Calculated properties

compound; symmetry; method; result
Ir3NiFe2; Cmmm; r2SCAN; volume 13.0 Å³/atom
BiAg2LaO2Se2; P4mm; HSE06 with spin–orbit coupling; "undoped conductivity over relaxation time (a, 600 K) 0.0018 ×10¹⁸ per Ω m s; undoped conductivity over relaxation time (a, 900 K) 0.061 ×10¹⁸ per Ω m s; undoped conductivity over relaxation time (c, 600 K) 0.00042 ×10¹⁸ per Ω m s; undoped conductivity over relaxation time (c, 900 K) 0.014 ×10¹⁸ per Ω m s"